With r2SCAN, we obtain for monoclinic Sr3Au4In2 (C2/m, monoclinic) a stiffness coefficient c46 of -4.8 GPa.

With r2SCAN, we obtain for cubic MnRuPtAl (F-43m, cubic) a stiffness coefficient c11 of 314 GPa, a stiffness coefficient c12 of 152 GPa and a stiffness coefficient c44 of 130 GPa.

With r2SCAN+U, we obtain for triclinic NiAlW2O8 (P1, triclinic) a stiffness coefficient c45 of -9.2 GPa, a stiffness coefficient c46 of -1.9 GPa and a stiffness coefficient c56 of -4.6 GPa.

With r2SCAN, we obtain for tetragonal Sc3VO (P4/mmm, tetragonal) a stiffness coefficient c11 of 141 GPa, a stiffness coefficient c12 of 55.8 GPa, a stiffness coefficient c13 of 72.1 GPa, a stiffness coefficient c33 of 208 GPa, a stiffness coefficient c44 of 66.5 GPa and a stiffness coefficient c66 of 67.4 GPa.